DFT results

[r2SCAN, averaged at 300 K] TlInO2 (R-3m): ⟨m_h*⟩ = 0.69 m₀